We ran HSE on cubic double perovskite Sr2MnMoO6 in Fm-3m and found that its unit cell volume (Z = 4) is 513.6 Å³.
When AgAlTe2 in I-42d is calculated with PBE0, the cell volume V is 492.3 Å³ and the number of formula units Z is 4.
When marcasite-type osmium diphosphide is calculated with PET-OMAD-S (machine-learned potential), the unit-cell volume is 87.52 Å³ and the number of formula units Z is 2.
We ran r²SCAN on InTi₃N₃ in P4/mmm and found that its unit cell volume is 88.48 Å³, its number of atoms in the cell is 7 and its volume per atom is 12.64 Å³.
When PtRuNiSi₃ in Pm is calculated with MACE-MPA-0 (machine-learned potential) (remark: doubtful: it relaxed to a cell whose proportions differ from the given one's by over 8%), the unit cell volume (12 atoms) is 158.1 Å³.
When HgZnS₂ in P3m1 is calculated with PET-OMat-S (machine-learned potential), the volume of the unit cell is 93.68 Å³ and the number of formula units Z is 1.
When Mg₂ZnO₃ in Cmc2₁ is calculated with HSE, the volume of the conventional unit cell (Z = 4) is 285.1 Å³ and the volume per atom is 11.88 Å³.
When LaSbPo in P2₁/m is calculated with r2SCAN+rVV10, the unit cell volume is 194.8 Å³ and the number of atoms in the cell is 6.